First-principles data

nalipoite (NaLi2PO4) by r2SCAN → quadrupole coupling size (Li) 0.082 MHz, highest NQR line (Li) 0.045 MHz, field gradient Vzz (P) 0.34 ×10²¹ V/m², field gradient's asymmetry (P) 0.35
Cu2ZrSeS2 in C2/m, electrons by r2SCAN + spin-orbit coupling (remark: The undoped crystal's own electrons and holes change the coefficient by 10 μV/K or more up to 10¹⁸ per cm³ at 600 K and up to 10¹⁹ at 900 K, and the second set's often at heavier doping and lower temperature too. Those values hang on the gap, and on giving electrons and holes the same relaxation time. r2SCAN usually makes a gap too narrow. HSE06 gives these bands a gap of 1.23 eV) → Seebeck coefficient at 300 K (doping 1e+18 per cm³) -499 μV/K, Seebeck coefficient at 300 K (doping 1e+19 per cm³) -304 μV/K, Seebeck coefficient at 300 K (doping 1e+20 per cm³) -135 μV/K, Seebeck coefficient at 300 K (doping 1e+21 per cm³) -20 μV/K
Se6 Sn3 Te1 in P21/m by r2SCAN+rVV10 (remark: metallic, and in good metals electrons carry most of the heat) → bulk over shear modulus 2.21, longitudinal sound speed 2.81 km/s, transverse sound speed 1.49 km/s, mean sound speed 1.67 km/s, Debye temperature 163 K, minimum lattice thermal conductivity 0.35 W/(m K)
ordered In0.8Ga0.2As0.2Sb0.8 in Imm2, at 4.5 GPa by r2SCAN → lowest optical phonon at the zone centre (negative if imaginary) 25.89 cm⁻¹
ordered BeSiAs1.5P0.5 in C2, p-type conduction by r2SCAN + spin-orbit coupling → Seebeck coefficient at 600 K (doping 1e+18 per cm³) 583 μV/K, Seebeck coefficient at 600 K (doping 1e+19 per cm³) 387 μV/K, Seebeck coefficient at 600 K (doping 1e+20 per cm³) 208 μV/K, Seebeck coefficient at 600 K (doping 1e+21 per cm³) 80 μV/K
ordered In0.2Ga0.8P0.2As0.8 in R3m, at 2 GPa by GW (G0W0@r2SCAN) → calculated smallest direct gap 1.213 eV
C1 Ga1 Sc3 in Pm-3m, conduction-band electrons by HSE06 + spin-orbit coupling → Seebeck coefficient at 300 K (doping 1e+18 per cm³) -32 μV/K, Seebeck coefficient at 300 K (doping 1e+19 per cm³) -33 μV/K, Seebeck coefficient at 300 K (doping 1e+20 per cm³) -39 μV/K, Seebeck coefficient at 300 K (doping 1e+21 per cm³) -35 μV/K
Y3CmV4O16 in C222 by r2SCAN → nearest neighbours (V–O) 1.71 Å, nearest neighbours (Y–O) 2.29 Å, nearest neighbours (Cm–O) 2.37 Å